Computed values

crystal & space group & method & remark & result \\
\hline
K$_3$SiS$_3$ & C2/m & DFT (r2SCAN) & - & hole self-trapping energy 0.57 eV; self-trapped hole (STH) level above E$_v$ 1.46 eV \\
Mg2SnGeN4 & Pc & DFT (r2SCAN) & no self-trapped carrier was found & hole self-trapping energy 0.00 eV \\